Calculations on FeB-type HfSi (Pnma) with CHGNet 0.3.0 (machine-learned potential) yield a volume of the unit cell of 137.3 Å³ and a number of atoms in the cell of 8.
With PBEsol, we obtain for tetragonal Cs₂RbRuF₆ (I4/m) a volume of the conventional unit cell of 392.0 Å³ and a number of atoms in the cell of 20.
With r²SCAN+rVV10, we obtain for orthorhombic AlCl₂ (Pnna) a volume of the conventional unit cell (Z = 8) of 657.1 Å³ and a volume per atom of 27.38 Å³.
Calculations on Ni3Li3Ga2 (Pmmm) with vdW-DF3-opt1 yield a cell volume of 93.78 Å³ and a number of formula units Z of 1.